Simulation summary

Q: What does SevenNet-0 (machine-learned potential) give for Th3Au4 [R-3]?
A: The unit-cell volume (hexagonal axes) is 1052 Å³, the number of atoms in the cell is 42 and the volume per atom is 25.06 Å³.

Task: estimate the PET-MAD-S 1.6 (machine-learned potential) result for Ag4TiS4 [I-42m].
Answer: volume of the conventional unit cell 397.2 Å³ and number of atoms in the cell 18

Q: What does r²SCAN give for Ho4AsS3 [Pm-3m]?
A: The unit-cell volume (8 atoms) is 171.1 Å³.

Task: estimate the PET-MAD-S 1.6 (machine-learned potential) result for Si5GeN8 [Pm].
Answer: volume of the conventional unit cell (14 atoms) 149.8 Å³

Q: What does HSE give for La2Pt [I4/mcm]?
A: The cell volume is 356.5 Å³ and the number of atoms in the cell is 12.

Q: What does DFT-LDA give for Ra2LaBiO6 [C2/m]?
A: The unit-cell volume (Z = 2) is 339.3 Å³ and the volume per atom is 16.96 Å³.

Task: estimate the r²SCAN+rVV10 result for Ta3O6N [Cm].
Answer: unit cell volume 820.2 Å³ and number of atoms in the cell 60

Task: estimate the r²SCAN result for Al6SiTe3O20 [Cmmm].
Answer: cell volume V 565.8 Å³ and number of formula units Z 2

Q: What does GGA-PBE give for AgCuPdSn [F-43m]?
A: The conventional cell volume is 268.3 Å³, the number of formula units Z is 4 and the volume per atom is 16.77 Å³.

Q: What does r²SCAN+rVV10 give for LaAu6Si2 [P4/mmm]?
A: The conventional cell volume is 166.0 Å³, the number of atoms in the cell is 9 and the volume per atom is 18.45 Å³.

Q: What does r²SCAN give for La5Sn3 [I4/mcm]?
A: The unit-cell volume is 1068 Å³ and the number of formula units Z is 4.

Q: What does r²SCAN give for Nb6NiRh [Pm-3]?
A: The unit cell volume is 133.4 Å³, the number of formula units Z is 1 and the volume per atom is 16.68 Å³.

Q: What does PET-OMat-S (machine-learned potential) give for Cu2ZnO4 [I41/amd]?
A: The unit cell volume is 323.7 Å³ and the number of formula units Z is 4.

Task: estimate the r²SCAN result for AgHgAsO3 [Cc].
Answer: unit cell volume (Z = 4) 362.4 Å³

Q: What does r²SCAN+rVV10 give for Pb2CuTeO6 [I4/m]?
A: The unit cell volume is 255.6 Å³ and the number of formula units Z is 2.

Task: estimate the r²SCAN result for Sn3Ge8Pb [P3m1].
Answer: unit cell volume 327.2 Å³ and number of formula units Z 1

Task: estimate the GGA-PBE result for δ-WN [P-6m2].
Answer: cell volume V (2 atoms) 20.70 Å³

Task: estimate the r²SCAN result for KAuH2 [R-3m].
Answer: conventional cell volume (hexagonal axes) 257.6 Å³, number of formula units Z 3 and volume per atom 21.46 Å³

Task: estimate the r²SCAN result for ordered Hg0.8Zn0.2Se0.8Te0.2 [Imm2].
Answer: unit-cell volume 587.5 Å³, number of atoms in the cell 20 and volume per atom 29.37 Å³

Q: What does GFN1-xTB (tight binding) give for Al2PAs [P3m1]?
A: The unit cell volume is 85.75 Å³, the number of atoms in the cell is 4 and the volume per atom is 21.44 Å³.

Task: estimate the HSE result for Ni6In2Sn3Sb [Pmm2].
Answer: unit-cell volume 203.2 Å³, number of formula units Z 1 and volume per atom 16.94 Å³

Q: What does GGA-PBE give for PbMoCSn [P3m1]?
A: The unit cell volume (Z = 1) is 85.43 Å³.

Task: estimate the r²SCAN result for Be3ZnSe4 [P-43m].
Answer: conventional cell volume (8 atoms) 148.3 Å³

Q: What does r²SCAN give for CuBe4 [R-3m]?
A: The unit-cell volume (hexagonal axes, 15 atoms) is 128.7 Å³ and the volume per atom is 8.580 Å³.